Calculated properties

Zn₈S₅Se₃ [P3m1, no. 156] was studied in r²SCAN, where its unit cell volume equals 331.4 Å³ and its number of formula units Z equals 1.

Within r²SCAN, Ta3Mn7FeAl [P3m1] is found to have a unit cell volume of 162.6 Å³ and a number of formula units Z of 1.

Rh₃Ir [Pm3̄m, no. 221] was studied in HSE06, where its unit cell volume (Z = 1) equals 54.39 Å³.

NaBiO₂ [R3̄m, no. 166] was studied in r²SCAN, where its unit cell volume (hexagonal axes, 12 atoms) equals 180.4 Å³.

LiGaC [F-43m] was studied in PET-OMat-S (machine-learned potential), where its unit cell volume equals 124.2 Å³ and its number of atoms in the cell equals 12.

Within r²SCAN, FrCa₂Ta₃O₁₀ [P4/mmm, no. 123] is found to have a unit cell volume (Z = 1) of 236.6 Å³ and a volume per atom of 14.79 Å³.

Within HSE06, Ni₂AuAg₃ [P4/mmm, no. 123] (remark: doubtful) is found to have a unit cell volume (6 atoms) of 96.14 Å³ and a volume per atom of 16.02 Å³.

GaB [P3̄, no. 147] was studied in r²SCAN, where its unit cell volume (Z = 12) equals 316.8 Å³ and its volume per atom equals 13.20 Å³.